Calculated properties

| crystal | space group | system | method | result |
|---|---|---|---|---|
| C14H30N8O4Pt | P-1 | - | r²SCAN+rVV10 | compression modulus 18 GPa |
| YMoB4 (yttrium molybdenum boride) | Pbam | at 300 K | r2SCAN | phononic part of the thermal conductivity for heat flow along the crystallographic a axis 43 W m⁻¹ K⁻¹; LTC along the b-axis 39 W m⁻¹ K⁻¹; κ_lat (c axis) 49 W m⁻¹ K⁻¹ |
| CClN | Pmmn | at 6 GPa | QSGW | calculated energy gap 8.75 eV |
| Cs2Sc2Ti3O10 | C2/c | - | r²SCAN+U+rVV10 | compression modulus 76 GPa |